formula & space group & functional & result \\
\hline
TaO & P4/nmm & optPBE-vdW & volume of the unit cell (4 atoms) 47.08 Å³ \\
CaSn3GeO9 & C2, no. 5 & MACE-MPA-0 (machine-learned potential) & volume of the unit cell 413.2 Å³; number of formula units Z 2 \\
Hf2TaC3 & P-3m1 & DFT (LDA) & unit cell volume 69.35 Å³; number of formula units Z 1 \\
SnSe2 (tin diselenide) & P-3m1, no. 164 & DFT-PBE & cell volume V 90.96 Å³; number of formula units Z 1; volume per atom 30.32 Å³ \\
SnHfS4 & R3m, no. 160 & DFT (LDA) & conventional cell volume (hexagonal axes, 18 atoms) 370.6 Å³ \\
HgZnSTe & R3m, no. 160 & Stillinger-Weber (force field) & volume of the conventional unit cell (hexagonal axes) 312.0 Å³; number of formula units Z 3; volume per atom 26.00 Å³ \\
ScNiBN & P4/nmm, no. 129 & DFT-r2SCAN & unit cell volume (Z = 2) 80.24 Å³ \\
Be3Rh2I12 & P622, no. 177 & DFT-r2SCAN & cell volume 922.6 Å³; number of atoms in the cell 17 \\
CrInF6 & R-3, no. 148 & DFT-PBEsol & unit cell volume (hexagonal axes, 24 atoms) 314.6 Å³ \\
ZnPt3O6 & Cmmm, no. 65 & DFT-r2SCAN & volume of the conventional unit cell 224.2 Å³; number of atoms in the cell 20; volume per atom 11.21 Å³ \\
Li3AsSe4 & Pmn2_1, no. 31 & DFT-r2SCAN & cell volume 385.3 Å³; number of formula units Z 2 \\
Li7TaS6 & R3, no. 146 & DFT (LDA) & unit-cell volume (hexagonal axes) 678.5 Å³; number of atoms in the cell 42 \\
LuTiCo11 & Imm2, no. 44 & DFT-PBE & volume of the unit cell 319.5 Å³; number of atoms in the cell 26 \\
Na2PbSe2 & P-3m1, no. 164 & DFT-PBEsol & unit cell volume (5 atoms) 134.0 Å³; volume per atom 26.79 Å³ \\
TiPt2Se6 & C2/m & rev-vdW-DF2 & conventional cell volume 395.3 Å³; number of formula units Z 2; volume per atom 21.96 Å³ \\
ScTiN2 & I4_1/amd, no. 141 & DFT-PBEsol & volume of the conventional unit cell 161.6 Å³; number of formula units Z 4 \\